Simulation summary

We ran r2SCAN on In3NiRh2Sc3 (space group P-62m) and found that its maximum ρλ over the transport axes is 18.2 ×10⁻¹⁶ Ω m².
When Ca2In2O5 (space group Ima2) is calculated with r2SCAN, the average atomic basin volume of calcium from Bader analysis is 12.2 Å3, the average atomic basin volume of indium from Bader analysis is 13.3 Å3 and the average atomic basin volume of oxygen from Bader analysis is 15.3 Å3.
We ran r2SCAN on CrNbTi (space group Imma) and found that its d ln M/d ln V is 4.02 and its bulk modulus B is 116 GPa.
We ran r²SCAN, against HSE06's band edges on interstitial Ni in Ag2ZnIn2S5 (space group Cm) and found that its E_C − E_D is 0.24 eV and its energy separation between the deepest defect level and the nearest band edge is 0.24 eV.